the (001) In2S2Se surface (No. 15) (slab thickness = 11.9 Å) was studied in r2SCAN, where its surface electron affinity χ equals 5.2 eV.